Computed values

compound  symmetry  case  theory  remark  result
nickel sulfate  #31  at T = 300 K  r²SCAN+U  -  frequency at which the normalised accumulated lattice thermal conductivity reaches 50% 77 1/cm; frequency at which the normalised accumulated lattice thermal conductivity reaches 90% 164 1/cm
thallium aluminum molybdate  #164  -  r2SCAN  -  electric field gradient (EFG) V<sub>zz</sub> at thallium nuclei -8.72 ×10²¹ V/m²; EFG asymmetry (Tl) 0.00; electric field gradient (EFG) V<sub>zz</sub> at aluminum nuclei -0.063 ×10²¹ V/m²; EFG asymmetry (Al) 0.00; absolute value of the nuclear quadrupole coupling constant of aluminum 0.223 MHz; highest NQR transition frequency for Al 0.067 MHz
NaCuO2  C2/m  electrons  r²SCAN with spin–orbit coupling  The undoped crystal's own electrons and holes change the coefficient by 10 μV/K or more up to 10¹⁸ per cm³ at 600 K and up to 10¹⁹ at 900 K, and the second set's often at heavier doping and lower temperature too. Those values hang on the gap, and on giving electrons and holes the same relaxation time. r2SCAN usually makes a gap too narrow. HSE06 gives these bands a gap of 2.52 eV  thermopower S with 1e+18 carriers/cm³ at 900 K -325 μV K⁻¹; thermopower S with 1e+19 carriers/cm³ at 900 K -476 μV K⁻¹; thermopower S with 1e+20 carriers/cm³ at 900 K -361 μV K⁻¹; thermopower S with 1e+21 carriers/cm³ at 900 K -181 μV K⁻¹
Sc5Zn2Sb  I4/mcm  -  r2SCAN  -  spectral width of the hyperbolic regime 0.00 eV; average interband ε₂ between 800 and 2500 nm 40
monoclinic Ba<sub>2</sub>BiTaO<sub>6</sub>  -  vacancy on the Ba sublattice (VBa), optimal growth conditions for forming the defect  r²SCAN with HSE06 band edges  The perfect crystal gains by a distortion that a defect or a carrier set off in another calculation, so it is probably unstable at 0 K, and these numbers are for the undistorted form  formation energy with the Fermi level at midgap -0.85 eV
nickel monocarbide  #63  -  r2SCAN  -  electronic DOS in a window of about ±0.4 eV centered on the Fermi energy 0.525 states/eV per atom
Li<sub>3</sub>InAs<sub>2</sub>  #72  -  r2SCAN  -  splitting of the top two valence bands 0.00 eV
CoGa2O4  Imma  -  r²SCAN+rVV10  in its own antiferromagnetic order  net magnetic moment μ 0.0 μB/atom
Au(001) coating on corundum-type Ga<sub>2</sub>O<sub>3</sub>(0001)  -  -  r²SCAN+rVV10  -  equilibrium interface separation d<sub>eq</sub> 2.13 Å
Mg<sub>2</sub>Pd<sub>5</sub>Au<sub>2</sub>  #12  -  r2SCAN  -  resistivity–mean free path product along the worst axis 17.7 ×10⁻¹⁶ Ω m²
Sb2OSe2  C2/m  -  r²SCAN with spin–orbit coupling  The undoped crystal's own electrons and holes change the coefficient by 10 μV/K or more up to 10¹⁹ per cm³ at 900 K, and the second set's often at heavier doping and lower temperature too. Those values, of which some even have their sign reversed, hang on the gap, and on giving electrons and holes the same relaxation time. r2SCAN usually makes a gap too narrow. HSE06 gives these bands a gap of 1.35 eV  undoped electrical conductivity over relaxation time at 600 K 0.00087 ×10¹⁸ per Ω m s; undoped electrical conductivity over relaxation time at 900 K 0.045 ×10¹⁸ per Ω m s
BaB<sub>8</sub>C<sub>2</sub>N<sub>6</sub>  #58  -  HSE06  -  calculated VBM–CBM gap 2.4 eV
CuAu<sub>5</sub>  #123  -  r2SCAN  -  imaginary part of the interband dielectric function at 0.5 eV 13; imaginary part of the interband dielectric function at 0.75 eV 4.6; imaginary part of the interband dielectric function at 1 eV 2.2; imaginary part of the interband dielectric function at 1.25 eV 1.2; imaginary part of the interband dielectric function at 1.5 eV 0.81; imaginary part of the interband dielectric function at 2 eV 3.9
SnGeMnTe<sub>4</sub>  #8  -  r2SCAN  -  average distance from Sn to its 6 nearest neighbors 3.068 Å; average distance from Ge to its 6 nearest neighbors 3.013 Å
hexagonal bismuth phosphate  #152  -  r2SCAN  -  mean atoms-in-molecules (AIM) basin volume for Bi 18.1 Å3; mean atoms-in-molecules (AIM) basin volume for P 2.8 Å3; mean atoms-in-molecules (AIM) basin volume for O 15.7 Å3
La8IrRuZn6  Cmmm  at 3 GPa  vdW-DF-cx  -  electronic DOS in a window of about ±0.4 eV centered on the Fermi energy 0.763 states/eV per atom
ZnSnAsP  #24  vacancy on the P sublattice (VP)  r²SCAN with HSE06 band edges  further charges may be stable  acceptor ionization energy (0/−1) 0.69 eV; charge-state transition level (0/−1) under the CBM 0.44 eV
CuGaO(AsO<sub>4</sub>)  #62  -  r²SCAN+U  -  atomic volume 12 Å^3/atom
CdInPSe  #160  -  r²SCAN+rVV10  -  Cd RMS displacement per axis at 298 K 0.137 Å; In RMS displacement per axis at 298 K 0.111 Å; P RMS displacement per axis at 298 K 0.106 Å; Se RMS displacement per axis at 298 K 0.119 Å
LiH3O2  C2/m  +0.75% biaxial strain in the (001) plane  LDA  -  electron effective mass m* 0.53 m0
Sr<sub>9</sub>Sn<sub>3</sub>O<sub>2</sub>  #164  -  r2SCAN  -  modulus of elasticity in shear 32.4 GPa; modulus of elasticity in tension 76.0 GPa; Poisson ratio 0.17; crystal density 4.57 g/cm^3; K 38.5 GPa; universal elastic anisotropy (A<sub>U</sub>) 0.04
TiCr<sub>5</sub>Ga<sub>2</sub>  #115  -  r2SCAN  -  atomic volume 12 Å^3/atom
Rb<sub>6</sub>Si<sub>10</sub>O<sub>23</sub>  #38  -  r2SCAN  -  electron DOS mass m<sub>de</sub> 0.47 m0; effective density of states at the conduction band edge at 300 K 8.1e+18 per cm³; energy offset of the second conduction band from the first 2.16 eV; effective hole mass 12 m0; m<sub>dh</sub>* 14 m0; effective valence band density of states (300 K) 1.3e+21 per cm³
Ag<sub>7</sub>Au<sub>2</sub>In<sub>2</sub>Sn  #44  -  r2SCAN  -  Drude plasma energy ħΩ_p 5.95 eV; Fermi velocity v<sub>F</sub> (rms) 10.2 ×10⁵ m/s; figure of merit ρ<sub>0λ</sub> 14.7 ×10⁻¹⁶ Ω m²; plasma frequency along the direction where it is lowest 4.60 eV; max. plasma freq. 7.02 eV; product of bulk resistivity and mean free path (ρ<sub>0λ</sub>) along the optimal axis 11.2 ×10⁻¹⁶ Ω m²
K<sub>3</sub>Ca<sub>2</sub>BiO<sub>6</sub>  #12  -  r2SCAN  -  atomic volume 16 Å^3/atom
beta-TiFeH  #51  -  r2SCAN  -  net magnetization 0.39 T; spin polarization at the Fermi level 29 %
Pt<sub>4</sub>AuZn<sub>10</sub>  #166  -  r2SCAN  -  imaginary part of the interband dielectric function at 3 eV 8.1; imaginary part of the interband dielectric function at 5 eV 4.3
RbNa2CuS2  I4/mmm  -  r²SCAN+rVV10  -  absolute value of the nuclear quadrupole coupling constant of sodium 0.946 MHz; highest NQR transition frequency for Na 0.473 MHz; electric field gradient (EFG) V<sub>zz</sub> at copper nuclei -12.3 ×10²¹ V/m²; EFG asymmetry (Cu) 0.00; absolute value of the nuclear quadrupole coupling constant of copper 65.2 MHz; highest NQR transition frequency for Cu 32.6 MHz
Ru<sub>4</sub>RhAl<sub>5</sub>  #123  -  LDA  -  electronic DOS in a window of about ±0.2 eV centered on the Fermi energy 0.673 states/eV per atom
Ho2SbO2  I4/mmm  -  r2SCAN  metallic, and in good metals electrons carry most of the heat  B/G ratio 2.22; longitudinal elastic wave velocity (v<sub>l</sub>) 4.00 km/s; transverse sound velocity 2.12 km/s; average elastic wave velocity v<sub>m</sub> 2.37 km/s; characteristic Debye temperature Θ 264 K; κ<sub>min</sub> 0.64 W/mK
scandium(III) selenide  #71  -  TM  doubtful: it includes the strain energy of another functional's geometry  E<sub>f</sub> -1.2 eV per atom
ZrCuAl  Imma  -1.5% uniaxial strain along [010]  r2SCAN  -  first-shell Cu bond distance (max.) 2.570 Å; mean transverse strain ε<sub>trans</sub> 0.306 %